According to rVV10, GaBiS (space group C2/m) has a cell volume V of 334.3 Å³, a number of atoms in the cell of 12 and a volume per atom of 27.86 Å³. According to DFT-LDA, orthorhombic Bi₃PS₂ (space group Immm) has a cell volume V of 290.2 Å³, a number of formula units Z of 2 and a volume per atom of 24.19 Å³. At the GGA-PBEsol level, trigonal Sr₂PbSe₃ (space group P3̄m1) shows a cell volume V (Z = 1) of 176.9 Å³. At the r2SCAN meta-GGA level, Li2TaNbO6 (space group P1) shows a cell volume V of 122.8 Å³ and a number of formula units Z of 1. At the GGA-PBEsol level, orthorhombic PtSeO₄ (space group Cmcm) shows a cell volume V (Z = 4) of 281.8 Å³ and a volume per atom of 11.74 Å³. At the r2SCAN meta-GGA level, Sr2Cu2Al3 (space group C2/m) shows a cell volume V of 303.8 Å³, a number of formula units Z of 2 and a volume per atom of 21.70 Å³. At the r2SCAN meta-GGA level, tetragonal LaNiSb₂ (space group P4/nmm) shows a cell volume V of 197.2 Å³ and a number of atoms in the cell of 8. According to r²SCAN+rVV10, monoclinic TbSb₃Se₆ (space group P2₁/m) has a cell volume V of 554.8 Å³, a number of formula units Z of 2 and a volume per atom of 27.74 Å³. According to r²SCAN+rVV10, orthorhombic Cu₃VSeS₃ (space group Pmn2₁) has a cell volume V (16 atoms) of 291.4 Å³. According to r²SCAN+rVV10, cubic Ag₃TaSe₄ (space group P4̄3m) has a cell volume V of 232.9 Å³ and a number of atoms in the cell of 8. According to r²SCAN+rVV10, tetragonal Ta₂W₂Co (space group I4/mmm) (remark: not the ground state) has a cell volume V of 156.9 Å³ and a number of atoms in the cell of 10. At the SOGGA level, Co4ZrNbGe4 (space group Cmmm) shows a cell volume V of 274.6 Å³ and a number of atoms in the cell of 20.